Crystal & Symmetry & Method & Hull distance [meV/atom] & Cohesion energy [eV per atom] & Electronic density of states at the Fermi level N(E$_{F}$) [per eV per atom] & γ$_{band}$ [mJ/(mol K²)] & Density ρ [g cm⁻³] \\
\hline
orthorhombic Mg-Zn compound Mg$_{5}$Zn & Pmma, no. 51 & r²SCAN & 26 & 1.69 & 0.35 & 4.98 & 2.47 \\